When bismuth-site tin in Bi3InO6 in R-3 (in the growth that favours it most) is calculated with r2SCAN with HSE06 band edges, the formation energy at the VBM for charge state -1 is 3.68 eV. We ran r2SCAN on AuCu3-type PrSn3 and found that its CIE 1976 lightness is 88, its redness (a*) is 1, its b* value is 2 and its chroma C* is 2. We ran WC on the (11-20) surface of AuCoS2 in R-3m (10.0 Å film) (remark: doubtful: it includes the strain energy of another functional's geometry) and found that its surface energy γ is 1.09 J/m^2. When Ba5Ga2Ge in I4/mcm is calculated with r2SCAN, the free-carrier plasma frequency is 1.76 eV, the root-mean-square Fermi velocity is 3.15 ×10⁵ m/s, the interconnect figure of merit ρλ is 54.1 ×10⁻¹⁶ Ω m², the plasma frequency along the direction where it is lowest is 1.11 eV, the Drude plasma energy (maximum over directions) is 2.01 eV and the ρλ product along the best axis is 42.5 ×10⁻¹⁶ Ω m². We ran r2SCAN on the (210) surface of V4MoSb4 in I4/m (outermost layer VSb (out of V4MoSb2), subsurface Sb, V3MoSb (out of V4MoSb2) and Sb) and found that its local magnetic moment of the topmost V atoms is 1.65 μ_B and its local magnetic moment of the topmost Mo atoms is 0.64 μ_B. When MgCl2·10H2O in C2/m is calculated with r2SCAN+rVV10, the hole mass along the b-axis is 2.1 m_e. We ran r2SCAN on Sn2Ge2O7 in P-1 and found that its self-trapped electron level depth is 1.62 eV, its EST (electron) is 0.36 eV and its Sn-centered electron polaron level depth is 1.62 eV. We ran HSE06 on Mg on Ti's site next to interstitial H in rutile TiO2 in P42/mnm (remark: sensitive to the host's soft mode; the host may rearrange around Mg_Ti–H_i(+1)) and found that its (+1/−1) transition level above the valence band is 0.50 eV and its (+1/−1) transition level below the conduction band is 2.88 eV. When RbLiPbBr4 in P21/m is calculated with r2SCAN+rVV10, the distance to the convex hull is 34 meV/atom, the atomisation energy per atom is 3.14 eV per atom, the mass per unit volume is 4.68 g/cm^3 and the DFT+SOC formation energy is -1.460 eV per atom. We ran r2SCAN on Zr2NbB6 in P6/mmm and found that its Zr 4d contribution to N(EF) in states per eV per Zr atom is 0.34, its Nb 4d contribution to N(EF) in states per eV per Nb atom is 0.65 and its B 2p contribution to N(EF) in states per eV per B atom is 0.076. We ran r2SCAN on Co5Al4Si in P4/mmm and found that its magnetization is 0.18 T and its P(EF) is 60 %. We ran r2SCAN with HSE06 band edges on interstitial La in La2W2O9 in P-1 and found that its zero-phonon line for hole capture in charge state +2 is 3.47 eV, its reorganization energy for hole capture by the q = +2 defect is 0.63 eV, its ⟨ħω⟩ (h⁺ capture, initial q = +2) is 76 meV, its lower-bound Huang-Rhys factor for capture of a hole by the defect with charge +2 is 8.3, its ΔEb (classical, nonradiative hole capture, q = +2) is 3.19 eV and its luminescence band maximum for radiative capture of a hole by the defect with charge +2 is 2.84 eV.